DFT results

| crystal | symmetry | theory | result |
|---|---|---|---|
| Rh3Sn2Y | P6/mmm | r2SCAN | n(Y 4d) per atom summed over filled states 1.8; band center ε_4d − EF of occupied Y states -2.37 eV; n(Rh 4d) per atom summed over filled states 8.5; band center ε_4d − EF of occupied Rh states -2.39 eV; n(Sn 5s) per atom summed over filled states 1.3; band center ε_5s − EF of occupied Sn states -8.34 eV |
| Al4O9Sr3 | P-1 | r2SCAN | n(Al 3p) per atom summed over filled states 0.7; barycentre of the filled part of the Al 3p band referenced to the valence band edge Ev -2.84 eV; n(O 2p) per atom summed over filled states 5.3; barycentre of the filled part of the O 2p band referenced to the valence band edge Ev -1.74 eV |
| CaNi5Sn | Pnma | r2SCAN | n(Ni 3d) per atom summed over filled states 8.9; band center ε_3d − EF of occupied Ni states -1.86 eV; n(Sn 5s) per atom summed over filled states 1.5; band center ε_5s − EF of occupied Sn states -8.24 eV; n(Sn 5p) per atom summed over filled states 3.2; band center ε_5p − EF of occupied Sn states -3.75 eV |
| SnSO4 | P21/c | r2SCAN | n(O 2p) per atom summed over filled states 4.9; barycentre of the filled part of the O 2p band referenced to the valence band edge Ev -3.47 eV |
| PSc2Sn | R-3m | r2SCAN | n(P 3p) per atom summed over filled states 4.0; band center ε_3p − EF of occupied P states -3.30 eV |
| Cs3CmSb2O6 | P-3m1 | r2SCAN | n(Sb 5s) per atom summed over filled states 1.3; barycentre of the filled part of the Sb 5s band referenced to the valence band edge Ev -6.88 eV; n(Sb 5p) per atom summed over filled states 1.8; barycentre of the filled part of the Sb 5p band referenced to the valence band edge Ev -3.42 eV; n(O 2p) per atom summed over filled states 5.0; barycentre of the filled part of the O 2p band referenced to the valence band edge Ev -2.47 eV |
| Br6CeCsTl | P-31c | r²SCAN+rVV10 | n(Cs 5p) per atom summed over filled states 6.0; barycentre of the filled part of the Cs 5p band referenced to the valence band edge Ev -6.65 eV; n(Tl 6s) per atom summed over filled states 2.0; barycentre of the filled part of the Tl 6s band referenced to the valence band edge Ev -2.93 eV; n(Tl 6p) per atom summed over filled states 0.8; n(Ce 5d) per atom summed over filled states 2.0 |
| Ba5In5Sr2 | R-3m | r2SCAN | n(Ba 5p) per atom summed over filled states 6.0; band center ε_5p − EF of occupied Ba states -14.39 eV; n(In 5s) per atom summed over filled states 1.7; band center ε_5s − EF of occupied In states -5.09 eV; n(In 5p) per atom summed over filled states 2.9; band center ε_5p − EF of occupied In states -1.03 eV |
| NbO8P2Sn | C2/m | r2SCAN | n(P 3p) per atom summed over filled states 1.0; barycentre of the filled part of the P 3p band referenced to the valence band edge Ev -7.94 eV; n(O 2p) per atom summed over filled states 5.0; barycentre of the filled part of the O 2p band referenced to the valence band edge Ev -5.77 eV |
| C3Nb2P3V4 | C2/c | r2SCAN | n(Nb 4d) per atom summed over filled states 4.2; n(V 3d) per atom summed over filled states 3.9; band center ε_3d − EF of occupied V states -3.06 eV; n(C 2p) per atom summed over filled states 3.3; band center ε_2p − EF of occupied C states -4.66 eV; n(P 3p) per atom summed over filled states 3.6 |
| AgAuTa | P4/nmm | r2SCAN | n(Ta 5d) per atom summed over filled states 4.0; band center ε_5d − EF of occupied Ta states -2.26 eV; n(Ag 4d) per atom summed over filled states 9.9; band center ε_4d − EF of occupied Ag states -4.65 eV; n(Au 5d) per atom summed over filled states 9.6; band center ε_5d − EF of occupied Au states -5.10 eV |
| LaPd4Rh | Cmmm | r2SCAN | n(La 5d) per atom summed over filled states 1.9; band center ε_5d − EF of occupied La states -2.64 eV; n(La 4f) per atom summed over filled states 0.2; band center ε_4f − EF of occupied La states -2.02 eV; n(Rh 4d) per atom summed over filled states 8.3; band center ε_4d − EF of occupied Rh states -2.02 eV |
| LuAlB4 | Cmmm | r2SCAN | n(B 2p) per atom summed over filled states 2.6; band center ε_2p − EF of occupied B states -5.12 eV |
| NdRbTe2 | R-3m | r²SCAN+rVV10 | n(Rb 4p) per atom summed over filled states 6.0; barycentre of the filled part of the Rb 4p band referenced to the valence band edge Ev -11.00 eV; n(Nd 5d) per atom summed over filled states 1.8; n(Te 5s) per atom summed over filled states 1.7; barycentre of the filled part of the Te 5s band referenced to the valence band edge Ev -9.86 eV; n(Te 5p) per atom summed over filled states 4.8 |
| Ba2Sn3Zn6 | P-62m | r2SCAN | n(Sn 5p) per atom summed over filled states 4.1; band center ε_5p − EF of occupied Sn states -2.47 eV |
| GaHf2Mn2 | P4/mbm | r2SCAN | n(Hf 5d) per atom summed over filled states 3.1; band center ε_5d − EF of occupied Hf states -2.20 eV; n(Mn 3d) per atom summed over filled states 5.7; band center ε_3d − EF of occupied Mn states -2.52 eV; n(Ga 4s) per atom summed over filled states 1.2; band center ε_4s − EF of occupied Ga states -6.96 eV |
| K2PdRh2O6 | C2/m | r2SCAN | n(O 2p) per atom summed over filled states 4.9; barycentre of the filled part of the O 2p band referenced to the valence band edge Ev -4.19 eV |
| GePd3Sc4 | R-3m | r2SCAN | n(Sc 3d) per atom summed over filled states 1.8; band center ε_3d − EF of occupied Sc states -2.45 eV; n(Pd 4d) per atom summed over filled states 9.3; band center ε_4d − EF of occupied Pd states -3.68 eV; n(Ge 4s) per atom summed over filled states 1.5; band center ε_4s − EF of occupied Ge states -8.97 eV |
| Mg4Mn6O15Rb | Im-3m | r²SCAN+U | n(Rb 4p) per atom summed over filled states 6.0; band center ε_4p − EF of occupied Rb states -10.45 eV; n(Mn 3d) per atom summed over filled states 4.9; band center ε_3d − EF of occupied Mn states -4.80 eV; n(O 2p) per atom summed over filled states 5.1; band center ε_2p − EF of occupied O states -4.16 eV |
| Sc2Ti4Ni3N3 | C2/c | r2SCAN | n(N 2p) per atom summed over filled states 4.1; band center ε_2p − EF of occupied N states -5.07 eV |
| Cu2F5Li | Cmcm | r²SCAN+U | n(Cu 3d) per atom summed over filled states 9.1; barycentre of the filled part of the Cu 3d band referenced to the valence band edge Ev -2.74 eV; n(F 2p) per atom summed over filled states 5.7; barycentre of the filled part of the F 2p band referenced to the valence band edge Ev -2.90 eV |
| KOS2U | P21/m | r²SCAN+rVV10 | n(K 3p) per atom summed over filled states 6.0; barycentre of the filled part of the K 3p band referenced to the valence band edge Ev -12.93 eV; n(U 6d) per atom summed over filled states 2.0; barycentre of the filled part of the U 6d band referenced to the valence band edge Ev -3.43 eV; n(U 5f) per atom summed over filled states 2.7; barycentre of the filled part of the U 5f band referenced to the valence band edge Ev -1.45 eV |
| LaYAg2Sb4 | P4mm | r²SCAN+rVV10 | n(La 5d) per atom summed over filled states 2.3; band center ε_5d − EF of occupied La states -2.49 eV; n(La 4f) per atom summed over filled states 0.2; band center ε_4f − EF of occupied La states -1.37 eV; n(Y 4d) per atom summed over filled states 2.2; band center ε_4d − EF of occupied Y states -2.52 eV |
| CRe2Si2Th2 | C2/m | r2SCAN | n(Th 6d) per atom summed over filled states 2.8; band center ε_6d − EF of occupied Th states -2.83 eV; n(Th 5f) per atom summed over filled states 0.5; band center ε_5f − EF of occupied Th states -2.09 eV; n(Re 5d) per atom summed over filled states 6.0; band center ε_5d − EF of occupied Re states -2.93 eV |
| CsEuFeO3 | Cmcm | r²SCAN+U | n(Fe 3d) per atom summed over filled states 5.9; band center ε_3d − EF of occupied Fe states -6.44 eV; n(O 2p) per atom summed over filled states 5.0; band center ε_2p − EF of occupied O states -4.22 eV |
| Nb3S6Ta | P6322 | r2SCAN | n(Ta 5d) per atom summed over filled states 3.9; n(Nb 4d) per atom summed over filled states 4.2; barycentre of the filled part of the Nb 4d band referenced to the valence band edge Ev -3.58 eV; n(S 3p) per atom summed over filled states 4.4; barycentre of the filled part of the S 3p band referenced to the valence band edge Ev -4.70 eV |
| Br5NpPu | P21/m | r²SCAN+rVV10 | n(Np 6d) per atom summed over filled states 1.8; n(Np 5f) per atom summed over filled states 4.3; barycentre of the filled part of the Np 5f band referenced to the valence band edge Ev -1.24 eV; n(Pu 6d) per atom summed over filled states 1.7; n(Pu 5f) per atom summed over filled states 5.6; barycentre of the filled part of the Pu 5f band referenced to the valence band edge Ev -0.70 eV |
| AuIn5La | P4/mmm | r2SCAN | n(La 5d) per atom summed over filled states 2.5; band center ε_5d − EF of occupied La states -2.59 eV; n(La 4f) per atom summed over filled states 0.2; band center ε_4f − EF of occupied La states -1.08 eV; n(Au 5d) per atom summed over filled states 9.5; band center ε_5d − EF of occupied Au states -5.50 eV |
| Ca2FMoO4 | C2/m | r²SCAN+U | n(Mo 4d) per atom summed over filled states 3.5; barycentre of the filled part of the Mo 4d band referenced to the valence band edge Ev -4.06 eV; n(O 2p) per atom summed over filled states 5.0; barycentre of the filled part of the O 2p band referenced to the valence band edge Ev -2.84 eV; n(F 2p) per atom summed over filled states 5.8; barycentre of the filled part of the F 2p band referenced to the valence band edge Ev -4.21 eV |
| ZnGaSn | I4mm | r2SCAN | n(Zn 3d) per atom summed over filled states 10; band center ε_3d − EF of occupied Zn states -7.69 eV; n(Ga 4s) per atom summed over filled states 1.5; band center ε_4s − EF of occupied Ga states -5.34 eV; n(Ga 4p) per atom summed over filled states 2.1; band center ε_4p − EF of occupied Ga states -4.03 eV |
| Np3O10U2 | P-1 | r²SCAN+U | n(Np 5f) per atom summed over filled states 3.7; barycentre of the filled part of the Np 5f band referenced to the valence band edge Ev -1.86 eV; n(O 2p) per atom summed over filled states 4.7; barycentre of the filled part of the O 2p band referenced to the valence band edge Ev -4.19 eV |
| N2O11Ra2Ti6 | Cm | r2SCAN | n(Ti 3d) per atom summed over filled states 2.0; barycentre of the filled part of the Ti 3d band referenced to the valence band edge Ev -3.32 eV; n(O 2p) per atom summed over filled states 5.0; barycentre of the filled part of the O 2p band referenced to the valence band edge Ev -2.84 eV; n(N 2p) per atom summed over filled states 4.1; barycentre of the filled part of the N 2p band referenced to the valence band edge Ev -1.73 eV |